Calculated properties

crystal	symmetry	system	functional	result
Pb2O(SO4)	C2/m	(110) surface, ending in Pb over O	r2SCAN meta-GGA	surface energy γ 0.29 J/m²
AlAs0.3125Sb0.6875/In0.625Ga0.375As on InP(110)	-	-	HSE06+SOC	barrier height for electrons going from AlAs0.3125Sb0.6875 to In0.625Ga0.375As -0.790 eV; barrier height for holes going from AlAs0.3125Sb0.6875 to In0.625Ga0.375As 0.163 eV; theoretical Eg(AlAs0.3125Sb0.6875) 1.180 eV; theoretical Eg(In0.625Ga0.375As) 0.553 eV